Computed values

RhYSe<sub>3</sub> in No. 12, spin polarisation off | r²SCAN+rVV10 | average volume per atom 23.0 Å³/atom
Mg2TaN3 in C2/c | r2SCAN | splitting of the top two valence bands 0.37 eV
CrSbSe<sub>3</sub> in No. 11 | r²SCAN+rVV10 (remark: may be too low, without LO-TO splitting) | max. phonon frequency 265 cm-1
Mg2C in Fm-3m, B on C's site | HSE06 | (+/0) defect level above the top of the valence band 0.25 eV | (+/0) defect level below the bottom of the conduction band 1.15 eV | (0/-) defect level above the top of the valence band 0.60 eV | (0/-) defect level below the bottom of the conduction band 0.80 eV
RhCa<sub>3</sub>NaO<sub>6</sub> in No. 167 | r2SCAN | d<sub>NN</sub>(Rh–O) 1.97 Å | d<sub>NN</sub>(Na–O) 2.32 Å | d<sub>NN</sub>(Ca–O) 2.38 Å
Ti<sub>4</sub>K<sub>4</sub>OI<sub>12</sub> in No. 8 | r²SCAN+U+rVV10 | bulk modulus 17 GPa
BaAuSnGe2 in I4mm | r2SCAN | d<sub>NN</sub>(Au–Ge) 2.64 Å | d<sub>NN</sub>(Au–Sn) 2.78 Å | d<sub>NN</sub>(Ba–Ge) 3.57 Å
W3CrB4 in Imm2 | LAK (remark: doubtful: it includes the strain energy of another functional's geometry) | ΔE<sub>f</sub> -0.27 eV/atom